r²SCAN predicts that L12 FeNi3 (space group Pm-3m) has a mean onsite force constant of the iron atoms of 161 N/m and a mean onsite force constant of the nickel atoms of 163 N/m. r²SCAN gives aluminum nitride (AlN) (space group R3m) a mean onsite force constant of the aluminum atoms of 353 N/m and a mean onsite force constant of the nitrogen atoms of 347 N/m. r²SCAN gives V2Co2GaSb (space group I-42d) a mean onsite force constant of the vanadium atoms of 182 N/m, a mean onsite force constant of the cobalt atoms of 220 N/m, a mean onsite force constant of the gallium atoms of 163 N/m and a mean onsite force constant of the antimony atoms of 250 N/m. r2SCAN+U predicts that NiIr2F9 (space group P321) has a mean onsite force constant of the nickel atoms of 137 N/m, a mean onsite force constant of the iridium atoms of 696 N/m and a mean onsite force constant of the fluorine atoms of 154 N/m. r2SCAN+rVV10 predicts that Ba3Si2P4 (space group C2/c) has a mean onsite force constant of the barium atoms of 66 N/m, a mean onsite force constant of the silicon atoms of 200 N/m and a mean onsite force constant of the phosphorus atoms of 119 N/m. r2SCAN+rVV10 gives Ag2InGaSe4 (space group I-4) a mean onsite force constant of the silver atoms of 50 N/m, a mean onsite force constant of the indium atoms of 139 N/m, a mean onsite force constant of the gallium atoms of 152 N/m and a mean onsite force constant of the selenium atoms of 128 N/m. r²SCAN predicts that AgZn2GaO4 (space group I-42m) has a mean onsite force constant of the silver atoms of 67 N/m, a mean onsite force constant of the zinc atoms of 153 N/m, a mean onsite force constant of the gallium atoms of 363 N/m and a mean onsite force constant of the oxygen atoms of 210 N/m. r2SCAN+rVV10 gives Mg3HgSe4 (space group P-43m) a mean onsite force constant of the magnesium atoms of 98 N/m, a mean onsite force constant of the mercury atoms of 71 N/m and a mean onsite force constant of the selenium atoms of 113 N/m. r²SCAN gives Ta2Pd3S8 (space group Pbam) a mean onsite force constant of the palladium atoms of 223 N/m, a mean onsite force constant of the tantalum atoms of 311 N/m and a mean onsite force constant of the sulfur atoms of 168 N/m. r²SCAN predicts that HgPdP2O7 (space group C2/c) has a mean onsite force constant of the mercury atoms of 187 N/m, a mean onsite force constant of the palladium atoms of 341 N/m, a mean onsite force constant of the phosphorus atoms of 965 N/m and a mean onsite force constant of the oxygen atoms of 361 N/m. r²SCAN gives K(HF)(H2PO4) (space group P21/c) a mean onsite force constant of the potassium atoms of 37 N/m, a mean onsite force constant of the hydrogen atoms of 179 N/m, a mean onsite force constant of the phosphorus atoms of 1060 N/m, a mean onsite force constant of the oxygen atoms of 405 N/m and a mean onsite force constant of the fluorine atoms of 190 N/m. r²SCAN gives Cu2Cd Laves phase (space group P63/mmc) a mean onsite force constant of the copper atoms of 100 N/m and a mean onsite force constant of the cadmium atoms of 69 N/m. r²SCAN gives SmMnSbO (space group P4/nmm) a mean onsite force constant of the samarium atoms of 166 N/m, a mean onsite force constant of the manganese atoms of 100 N/m, a mean onsite force constant of the antimony atoms of 117 N/m and a mean onsite force constant of the oxygen atoms of 148 N/m. r²SCAN gives cobalt carbodiimide (CoCN2) (space group P63/mmc) a mean onsite force constant of the cobalt atoms of 140 N/m, a mean onsite force constant of the carbon atoms of 850 N/m and a mean onsite force constant of the nitrogen atoms of 483 N/m. r2SCAN+U predicts that Ba6Ni5O15 (space group R32) has a mean onsite force constant of the barium atoms of 105 N/m, a mean onsite force constant of the nickel atoms of 472 N/m and a mean onsite force constant of the oxygen atoms of 182 N/m. r²SCAN gives potassium lutetium double phosphate (K3Lu(PO4)2) (space group P21/m) a mean onsite force constant of the potassium atoms of 48 N/m, a mean onsite force constant of the lutetium atoms of 256 N/m, a mean onsite force constant of the phosphorus atoms of 1009 N/m and a mean onsite force constant of the oxygen atoms of 320 N/m. r²SCAN gives CeB2C (space group R-3m) a mean onsite force constant of the cerium atoms of 176 N/m, a mean onsite force constant of the boron atoms of 276 N/m and a mean onsite force constant of the carbon atoms of 370 N/m. r2SCAN+rVV10 predicts that Ba5CaTe6 (space group C2/m) has a mean onsite force constant of the barium atoms of 62 N/m, a mean onsite force constant of the calcium atoms of 40 N/m and a mean onsite force constant of the tellurium atoms of 57 N/m. r2SCAN+rVV10 predicts that SnI2O6F2 (space group P21) has a mean onsite force constant of the tin atoms of 452 N/m, a mean onsite force constant of the iodine atoms of 584 N/m, a mean onsite force constant of the oxygen atoms of 234 N/m and a mean onsite force constant of the fluorine atoms of 117 N/m. r²SCAN gives Ga(SO4)F (space group P-1) a mean onsite force constant of the gallium atoms of 302 N/m, a mean onsite force constant of the sulfur atoms of 1265 N/m, a mean onsite force constant of the oxygen atoms of 393 N/m and a mean onsite force constant of the fluorine atoms of 153 N/m. r²SCAN gives MnFe7 (space group I4/mmm) a mean onsite force constant of the manganese atoms of 149 N/m and a mean onsite force constant of the iron atoms of 144 N/m. r²SCAN predicts that stannite-type copper manganese tin selenide has a mean onsite force constant of the copper atoms of 59 N/m, a mean onsite force constant of the manganese atoms of 94 N/m, a mean onsite force constant of the tin atoms of 168 N/m and a mean onsite force constant of the selenium atoms of 123 N/m. r2SCAN+rVV10 predicts that Cu2MgSnTe4 (space group I-42m) has a mean onsite force constant of the copper atoms of 65 N/m, a mean onsite force constant of the magnesium atoms of 80 N/m, a mean onsite force constant of the tin atoms of 144 N/m and a mean onsite force constant of the tellurium atoms of 115 N/m. r²SCAN predicts that Cu2(CH4N2S)(CN)2 (space group P21) has a mean onsite force constant of the copper atoms of 129 N/m, a mean onsite force constant of the carbon atoms of 701 N/m, a mean onsite force constant of the nitrogen atoms of 764 N/m, a mean onsite force constant of the hydrogen atoms of 271 N/m and a mean onsite force constant of the sulfur atoms of 225 N/m. r2SCAN+rVV10 predicts that MgHgSn2As4 (space group I-4) has a mean onsite force constant of the magnesium atoms of 95 N/m, a mean onsite force constant of the mercury atoms of 72 N/m, a mean onsite force constant of the tin atoms of 163 N/m and a mean onsite force constant of the arsenic atoms of 141 N/m. r²SCAN gives dicesium potassium hexacyanoferrate(III) (Cs2KFe(CN)6) (space group P21/c) a mean onsite force constant of the cesium atoms of 21 N/m, a mean onsite force constant of the potassium atoms of 41 N/m, a mean onsite force constant of the iron atoms of 500 N/m, a mean onsite force constant of the carbon atoms of 705 N/m and a mean onsite force constant of the nitrogen atoms of 610 N/m. r2SCAN+rVV10 gives BaSn2S3 (space group P21/m) a mean onsite force constant of the barium atoms of 67 N/m, a mean onsite force constant of the tin atoms of 101 N/m and a mean onsite force constant of the sulfur atoms of 85 N/m. r2SCAN+U predicts that cubic perovskite thallium manganese fluoride has a mean onsite force constant of the thallium atoms of 32 N/m, a mean onsite force constant of the manganese atoms of 157 N/m and a mean onsite force constant of the fluorine atoms of 66 N/m. r²SCAN predicts that GaHf3N2 (space group P63/mmc) has a mean onsite force constant of the gallium atoms of 98 N/m, a mean onsite force constant of the hafnium atoms of 233 N/m and a mean onsite force constant of the nitrogen atoms of 211 N/m.